r2SCAN+rVV10 gives Sn-119 Moessbauer spectrometry of RbCrSnTe3 (P2_1/m) a chemical isomer shift of tin relative to SnO2 or CaSnO3 of 2.71 mm/s, a nuclear quadrupole splitting of Sn of 0.75 mm/s, a main component Vzz of the EFG tensor at Sn of -9.02 ×10²¹ V/m² and a (Vxx − Vyy)/Vzz at the Sn site of 0.08.
r2SCAN+rVV10 predicts that NaC3H2O3N3·H2O (P-1) has a bulk modulus K of 31 GPa.